Calculated properties

1. rhombohedral CdCl<sub>2</sub>(0001)/cubic AlAs(111)A heterostructure: r²SCAN+rVV10 with HSE06 band edges barrier height for holes going from the film to the substrate -2.12 eV, barrier height for electrons going from the substrate to the film 0.764 eV
2. AgCoF<sub>3</sub> in C2/m, no. 12: r²SCAN+U electron density-of-states effective mass 0.59 m_0, effective density of states in the conduction band at 300 K 1.1e+19 cm^-3, energy distance to the next-lowest conduction band with the same spin orientation 1.94 eV, effective hole mass 3.5 m_0, m<sub>dh</sub>* 6.8 m_0, valence band effective density of states N<sub>v</sub> at 300 K 4.5e+20 cm^-3
3. chalcopyrite GaAs<sub>0.5</sub>P<sub>0.5</sub>: DFT (r2SCAN) cell volume per atom 21 Å³/atom
4. PbGa<sub>2</sub>PaBr<sub>8</sub> in P2/m, no. 10: r²SCAN+rVV10 energy above the convex hull 85 meV per atom, crystal binding energy relative to isolated atoms 3.42 eV per atom, density 4.75 g/cm3, formation energy E<sub>f</sub> calculated with spin–orbit coupling (SOC) -1.066 eV per atom